First-principles data

Formula & Space group & Method & Remark & Second harmonic generation (SHG) coefficient d$_{33}$ [pm/V] & Second harmonic generation (SHG) coefficient d$_{31}$ [pm/V] & Second harmonic generation (SHG) coefficient d$_{22}$ [pm/V] \\
\hline
Nb$_{3}$SBr$_{7}$ & P3m1 & r²SCAN & signs depend on the cell's orientation & -152 & 18.4 & -1.04 \\